[r²SCAN] Fe₃PdTi₄ [Im3̄m]: total spin moment = 1.13 μB per formula unit
[r2SCAN+rVV10] perrhenyl fluoride [Cmc2₁]: total spin moment per formula unit = 0.00 μB
[r2SCAN+U] CaFe₂O₁₄P₄ [P1̄]: total magnetic moment = 0.00 μB/formula unit
[r²SCAN] HfO₄V [I4̄m2] (remark: another spin order may be lower): total magnetic moment = 1.00 μB/formula unit
[r²SCAN] Ba₂CuZn [P6₃/mmc]: net moment = 0.00 μB/formula unit
[mBEEF] MgNbFe2 [Fm-3m] (remark: another spin order may be lower): total magnetic moment = 0.59 μB per formula unit
[GGA-PBEsol] L12 Ga₃Sc: net moment per formula unit = 0.00 μB
[BEEF-vdW] IrCo3Ni [R3m] (remark: another spin order may be lower): net magnetic moment = 5.98 μB per formula unit
[r²SCAN] Ca₅Pt₂Y [P1̄]: magnetic moment = 0.00 μB/formula unit
[HSE] MgSnO3 [R3c]: total spin moment = 0.00 μB per formula unit
[LAK] VPt3 [Pm-3m] (remark: doubtful): magnetic moment per formula unit = 1.45 μB
[r2SCAN+rVV10] Re2O4Cl5 [P-1]: total spin moment = 0.00 μB per formula unit
[r²SCAN] La₃Mn₂O₁₂SrTa₂ [P1]: total spin moment = 9.0 μB/formula unit
[r²SCAN] FeMnSi [P6₃/mmc] (remark: another spin order may be lower): total magnetic moment per formula unit = 4.20 μB
[r2SCAN+rVV10] GaTe₂Tm [R3̄m] (remark: 4f moments left out): magnetic moment per formula unit = 0.00 μB
[r²SCAN] Cl₆CuGaMg [Cc]: total spin moment = 0.00 μB/formula unit
[r²SCAN] KYSb4O12 [P-31m]: total magnetic moment = 0.00 μB per formula unit
[r²SCAN] Ca₅Fe₂N₆ [C2/c]: total magnetic moment = 0.00 μB per formula unit
[r2SCAN+U] Rb2KMoO4 [C2]: total magnetic moment = 0.00 μB per formula unit
[r²SCAN] strontium lanthanum gallate [P2₁2₁2₁]: magnetic moment = 0.00 μB/formula unit
[DFT-LDA] Mo₂PTe₂ [R3̄m]: M_tot per f.u. = 0.00 μ_B
[r2SCAN+rVV10] Mg3NbON3 [Pm-3m]: M_tot per f.u. = 0.00 μ_B
[GGA-PBE] AgMn₆N₂Zn [P4/mmm] (remark: another spin order may be lower): total magnetic moment = 10.12 μB per formula unit
[r²SCAN] manganese silicon nitride [I4̄2d]: magnetic moment = 0.00 μB/formula unit
[r²SCAN] Co₃Pd [Pm3̄m]: M_tot per f.u. = 6.10 μ_B
[GGA-PBE] InRhSm [P6̄2m] (remark: 4f moments left out): total magnetic moment = 0.00 μB/formula unit
[r²SCAN] vanadyl arsenate [Pnma]: total magnetic moment = 0.00 μB per formula unit
[OFR2] Cl₂F₆Ru [R3̄] (remark: another spin order may be lower): total spin moment = 2.00 μB per formula unit
[r²SCAN] HfGeSi [Cmcm]: net magnetic moment = 0.00 μB per formula unit
[r²SCAN] Co4In13 [C2/m] (remark: the magnetic order is undecided): net magnetic moment = 1.76 μB per formula unit
[rVV10] ilmenite NiTiO3 [R-3] (remark: in its own antiferromagnetic order): total magnetic moment per formula unit = 0.00 μB
[r²SCAN] BiPd₃ [Pmma]: total magnetic moment = 0.00 μB per formula unit